Simulation summary

At the HSE06 + SOC level, hole carriers in In(NH3)(NH2)F2 (P21/c, #14) shows a Seebeck coefficient at 600 K (doping 1e+18 per cm³) of 722 μV/K, a Seebeck coefficient at 600 K (doping 1e+19 per cm³) of 524 μV/K, a Seebeck coefficient at 600 K (doping 1e+20 per cm³) of 325 μV/K and a Seebeck coefficient at 600 K (doping 1e+21 per cm³) of 126 μV/K.

According to r2SCAN+rVV10, paramontroseite VO2 has a density of states within about 0.4 eV of the Fermi level of 0.411 states/eV per atom, a spin polarisation near the Fermi level of 99.93 % and a largest spin moment on one atom of 0.919 μB.